Computed values

r2SCAN meta-GGA predicts that monoclinic Co2Y3Ge4 [C2/m] (remark: without LO-TO splitting) has a highest Γ-point phonon frequency of 279 cm^-1. HSE06 hybrid DFT predicts that orthorhombic TiNi6O8 [Cmcm] has a magnetic moment per atom of 0.00 μ_B/atom. HSE06 + spin-orbit coupling gives the Al0.4375Ga0.5625As0.75P0.25/InxAl1−xP (x = 0.4375) heterojunction, pseudomorphic on GaAs(001) a valence band discontinuity ΔE_v (positive if higher in Al0.4375Ga0.5625As0.75P0.25) of 0.479 eV, a computed band gap E_g of Al0.4375Ga0.5625As0.75P0.25 of 1.894 eV and a computed band gap E_g of In0.4375Al0.5625P of 2.177 eV. HSE06 hybrid DFT gives AuF3 [R-3c] a computed band gap E_g of 1.56 eV. r2SCAN meta-GGA gives K2Na3AuO4 [C2/m] an average electron effective mass of 0.57 m_0. r2SCAN+rVV10 gives RbAg2IrCl8 [P-1] a formation energy of -0.93 eV/atom. r2SCAN meta-GGA gives monoclinic lanthanum(III) tungstate [C2/c] a stiffness coefficient c11 of 112 GPa, a stiffness coefficient c12 of 33.1 GPa, a stiffness coefficient c13 of 42.1 GPa, a stiffness coefficient c22 of 104 GPa, a stiffness coefficient c23 of 44.3 GPa and a stiffness coefficient c33 of 110 GPa. r2SCAN+rVV10 predicts that monoclinic Li2Rb2GeS4 [C2/c] has a m_e* (11° from a*) of 0.48 m_0, an electron mass 11° off the c-axis of 0.72 m_0 and an electron effective mass along b of 1.1 m_0. DFT-LDA gives monoclinic Ti2Mg4SiGeN8 [Pm] (remark: doubtful: it includes the strain energy of another functional's geometry) an alloy formation enthalpy from the Pmn21 parent compounds Mg2TiSiN4 and Mg2TiGeN4 of 2.001 meV per atom. r2SCAN meta-GGA gives tetragonal Al2ZnAu7 [I4/mmm] an EFG tensor eigenvalue V_zz for Zn of -0.27 ×10²¹ V/m², a Zn-site field-gradient asymmetry parameter of 0.00, a Zn quadrupolar coupling constant C_Q (absolute value) of 0.788 MHz, a highest zero-field quadrupole resonance frequency of the Zn nuclei of 0.236 MHz, an EFG tensor eigenvalue V_zz for Al of 0.62 ×10²¹ V/m² and an Al-site field-gradient asymmetry parameter of 0.00. r2SCAN+rVV10 predicts that tetragonal In2GeTe4 [I-42m] has an onset of interband transitions of 1.06 eV, a solar energy absorption of an opaque layer of 64 %, a visible light transmittance of a 10 nm film of 42 %, a bandwidth of hyperbolic dispersion of 0.00 eV and a mean imaginary part of the interband dielectric function from 800 to 2500 nm of 2.7. r2SCAN meta-GGA predicts that orthorhombic InSc4SbO [Cmcm] has a mean Bader effective charge Q_B of Sc of 1.43 e, a mean Bader effective charge Q_B of In of -2.14 e, a mean Bader effective charge Q_B of Sb of -2.04 e and a mean Bader effective charge Q_B of O of -1.54 e.